| crystal | space group | functional | remark | result |
|---|---|---|---|---|
| Mn4CuAgGa2 | Pm | GGA-PBEsol | - | conventional cell volume (8 atoms) 99.59 Å³; volume per atom 12.45 Å³ |
| Cd2WMoN4 | P-6m2 | SCAN+rVV10 | - | cell volume 90.20 Å³; number of atoms in the cell 8 |
| C2H12Ga2N2 | P21/c | r2SCAN+D3(BJ) | - | unit-cell volume (36 atoms) 337.7 Å³ |
| CoCu | R-3m | r²SCAN | - | volume of the unit cell (hexagonal axes, Z = 6) 133.0 Å³ |
| Y(BH4)Br2 | I222 | r2SCAN+rVV10 | - | cell volume V 265.8 Å³; number of atoms in the cell 16 |
| ZrLiSi | P-6m2 | AM05 | - | volume of the conventional unit cell 47.23 Å³; number of atoms in the cell 3; volume per atom 15.74 Å³ |
| Sr4P3 | I-43d | r²SCAN | - | cell volume V 794.1 Å³; number of formula units Z 4 |
| Rh2O3(II)-type diindium trioxide | - | GGA-PBEsol | - | cell volume V 245.3 Å³; number of atoms in the cell 20; volume per atom 12.26 Å³ |
| Cs2NaAsF6 | Fm-3m | r²SCAN | - | unit cell volume 693.8 Å³; number of formula units Z 4 |
| ZrTiCo2Sb2 | P-4m2 | PET-OMat-S (machine-learned potential) | - | cell volume V 108.2 Å³; number of formula units Z 1; volume per atom 18.03 Å³ |
| YMnCo | Imma | r²SCAN | - | volume of the unit cell 205.0 Å³; number of formula units Z 4; volume per atom 17.08 Å³ |
| germanium(II) telluride | P63mc | r2SCAN+rVV10 | - | unit cell volume 134.6 Å³; number of atoms in the cell 4 |
| TiPtS4 | I41md | PET-MAD-S 1.6 (machine-learned potential) | - | unit-cell volume 455.1 Å³; number of atoms in the cell 24 |
| MgTaNi2 | P4/mmm | r²SCAN | - | volume of the conventional unit cell (4 atoms) 59.12 Å³ |
| Li2NiO3 | C2/c | r2SCAN+U | - | unit cell volume (48 atoms) 377.8 Å³ |
| Th2MnN3 | C2/m | MACE-MPA-0 (machine-learned potential) | - | conventional cell volume (12 atoms) 172.4 Å³ |
| SnGe10Si | Pm | r²SCAN | - | unit cell volume (Z = 1) 282.1 Å³ |
| ScZrNi2 | Amm2 | GGA-PBEsol | - | unit cell volume 127.9 Å³; number of atoms in the cell 8; volume per atom 15.99 Å³ |
| InHgO | P4/mmm | r²SCAN | - | volume of the conventional unit cell (Z = 1) 58.26 Å³; volume per atom 19.42 Å³ |
| BaAu2S2 | I41/amd | r2SCAN+rVV10 | - | unit cell volume (Z = 4) 526.0 Å³ |
| Li4MgN2 | R-3m | PET-OMat-S (machine-learned potential) | - | volume of the conventional unit cell (hexagonal axes, 21 atoms) 230.5 Å³ |
| LiYbAlF6 | P-31c | r²SCAN | - | volume of the conventional unit cell 214.0 Å³; number of atoms in the cell 18 |
| KGa2F7 | Cmmm | GGA-PBEsol | - | unit-cell volume (20 atoms) 245.3 Å³ |
| InB3N4 | Imm2 | rVV10 | - | conventional cell volume (16 atoms) 186.6 Å³ |
| elemental iron | I4/mmm | DFT-LDA | doubtful | unit cell volume (2 atoms) 19.24 Å³ |
| Mo2GeSi3 | P4/mmm | r²SCAN | - | conventional cell volume 165.3 Å³; number of formula units Z 2 |
| MoCrGaC | P63mc | r²SCAN | - | cell volume V 101.4 Å³; number of atoms in the cell 8; volume per atom 12.67 Å³ |
| Cs2InBiI6 | Fm-3m | DFT-LDA | - | unit cell volume (Z = 4) 1798 Å³ |
| SrSbAs2 | C2/m | r²SCAN | - | cell volume V 446.6 Å³; number of formula units Z 4; volume per atom 27.91 Å³ |
| MgAl2Se4 | P-42m | rev-vdW-DF2 | - | volume of the conventional unit cell (7 atoms) 176.2 Å³ |
| Ag5Pd3 | I4/mmm | EAM (force field) | - | unit cell volume (16 atoms) 255.9 Å³ |
| Sc4InN5 | Immm | GGA-PBEsol | - | cell volume 229.6 Å³; number of formula units Z 2; volume per atom 11.48 Å³ |